Calculated properties

Ho4Sb3Te in Pm-3m, no. 221; r2SCAN+rVV10; density: 8.32 g/cm³; energy above competing phases: 6 meV/atom; states at Fermi level: 0.22 per eV per atom
La4O in Pm-3m, no. 221, -2.4% (110) biaxial strain; r2SCAN; density: 6.976 g/cm³; mean distance to the nearest neighbour: 2.768 Å; shortest distance from O to its first shell of neighbours: 2.537 Å; longest distance from O to its first shell of neighbours: 2.590 Å; strain normal to the (110) plane: 1.665 %
Ti3Si in P6_3/mmc, no. 194; r2SCAN; density: 4.61 g/cm³; energy above competing phases: 59 meV/atom; cohesive energy: 5.16 eV/atom; states at Fermi level: 0.82 per eV per atom
amorphous Ga70Ge30 oxide; r2SCAN+rVV10 (remark: a learned potential made the glass); density: 4.94 g/cm³
Ca2AuAs in Fm-3m; r2SCAN; density: 6.204 g/cm³; mean distance to the nearest neighbour: 3.128 Å; lattice constant a: 7.223 Å; mean distance from the As site to its 8 nearest neighbours: 3.128 Å
AuAg2Bi4 in C2/m, no. 12; PBEsol; density: 11.64 g/cm³; mean distance to the nearest neighbour: 2.921 Å; lattice constant a: 13.66 Å; lattice constant b: 4.511 Å; lattice constant c: 6.290 Å; β of the conventional cell: 113.2 °
BaLuCuSe3 in Cmcm, no. 63; r2SCAN; density: 6.73 g/cm³; energy above competing phases: -56 meV/atom; cohesive energy: 4.77 eV/atom
potassium hexabromostannate in P4/mnc, no. 128; r2SCAN+rVV10; density: 3.93 g/cm³ [lab value: K2SnBr6 (phase not stated): density 3.783 g/cm³]
SrZnV2O7 in P21/c; r2SCAN+U; density: 4.16 g/cm³; energy above competing phases: 16 meV/atom
TiAg2Al2 in Cmmm, no. 65; r2SCAN; density: 6.48 g/cm³; energy above competing phases: 58 meV/atom; cohesive energy: 3.74 eV/atom; states at Fermi level: 0.42 per eV per atom
Tl-2234 in I4/mmm, no. 139; r2SCAN; density: 6.60 g/cm³; energy above competing phases: 5 meV/atom; cohesive energy: 4.60 eV/atom; states at Fermi level: 0.09 per eV per atom
Ta3Co2Ni4 in I4/mmm, no. 139; r2SCAN; density: 12.74 g/cm³; energy above competing phases: 56 meV/atom; cohesive energy: 5.99 eV/atom; states at Fermi level: 0.56 per eV per atom
amorphous 60.5ZnO·23.5In2O3·16GeO2; r2SCAN+rVV10 (remark: a learned potential made the glass); density: 5.967 g/cm³; Young's modulus: 95.692 GPa; mean coordination of the cations: 4.756; mean bond length: 2.049 Å; formation energy: -1.675 eV/atom
La2Al7 in C2/m; r2SCAN; density: 4.05 g/cm³; energy above competing phases: 47 meV/atom; cohesive energy: 4.05 eV/atom; states at Fermi level: 0.25 per eV per atom
Y3Ir2Pd in P4/mmm; r2SCAN; density: 10.3 g/cm³
MgIn3As3Te in C2/m, no. 12; PBEsol; density: 5.14 g/cm³; energy above competing phases: 75 meV/atom; states at Fermi level: 0.13 per eV per atom
GdMgRuB6 in Pmma, no. 51; r2SCAN; density: 6.43 g/cm³; energy above competing phases: 40 meV/atom; cohesive energy: 5.99 eV/atom; states at Fermi level: 0.21 per eV per atom
amorphous Ga6Ge27Si6Te51.2Se9.8; a learned potential; density: 4.977 g/cm³; number density: 30.410 atoms/nm³; mean coordination: 2.876
BaTi30Mo6N39 in P-31m; PBEsol; density: 5.88 g/cm³; energy above competing phases: 28 meV/atom; states at Fermi level: 0.37 per eV per atom
Ta7Nb12N20 in R-3m; r2SCAN; density: 10.45 g/cm³; energy above competing phases: 43 meV/atom; cohesive energy: 7.16 eV/atom; states at Fermi level: 0.20 per eV per atom
Sc3In in Pmmn; r2SCAN; density: 4.47 g/cm³ [lab value: Sc3In (hexagonal, P63/mmc): density 4.38 g/cm³]
LiPd2Be15 in P3m1, no. 156; r2SCAN; density: 3.68 g/cm³; energy above competing phases: 22 meV/atom; cohesive energy: 3.90 eV/atom; states at Fermi level: 0.15 per eV per atom
B3N3H2 in Pmmn; r2SCAN+rVV10; density: 1.76 g/cm³; energy above competing phases: 75 meV/atom; cohesive energy: 5.73 eV/atom
NpPd2Ge2 in I4/mmm, no. 139; r2SCAN; density: 10.6 g/cm³
vanadium antimonate in I4_1/amd, no. 141; r2SCAN; density: 4.85 g/cm³; cohesive energy: 5.07 eV/atom [lab value: VSbO4 (P42/mnm): density 5980 kg/m³]
Mn0.75Fe0.25SiO3 in P2_1/c, no. 14, configurationally random alloy; r2SCAN+U; density: 3.83 g/cm³; volume above Vegard's law: 0.0 %
Sr3As2S6 in P21/c; optB86b-vdW; density: 3.69 g/cm³; energy above competing phases: 25 meV/atom
Hf2TaC in P-3m1, no. 164; r2SCAN; density: 13.60 g/cm³; energy above competing phases: 200 meV/atom; cohesive energy: 7.46 eV/atom; states at Fermi level: 0.88 per eV per atom
NbSeF2 in P-1; r2SCAN+rVV10; density: 4.74 g/cm³; energy above competing phases: 55 meV/atom; cohesive energy: 5.19 eV/atom; states at Fermi level: 0.13 per eV per atom
CdAl4As4Se in R3m; r2SCAN+rVV10; density: 4.21 g/cm³; energy above competing phases: 9 meV/atom; cohesive energy: 3.75 eV/atom
amorphous Ge27As38Se35; r2SCAN+rVV10 (remark: a learned potential made the glass); density: 4.663 g/cm³; Young's modulus: 26.276 GPa; mean coordination: 2.907; mean bond length: 2.446 Å; formation energy: -0.048 eV/atom
LiSrN in P4_2/mmc, no. 131; r2SCAN; density: 3.34 g/cm³; energy above competing phases: -15 meV/atom; cohesive energy: 3.33 eV/atom